DFT results

TlPdPu2S4 [Cmcm] by DFT (r2SCAN) → mean net atomic charge of Tl from Bader analysis 0.66 e, mean net atomic charge of Pd from Bader analysis 0.05 e, mean net atomic charge of Pu from Bader analysis 1.81 e, mean net atomic charge of S from Bader analysis -1.08 e
NaSrAs [P-62m] by AFQMC on cohesion (with the RPA's size correction) → auxiliary-field QMC cohesive energy E_coh 2.90 eV atom⁻¹, fraction of the cohesive energy due to electron correlation 41 %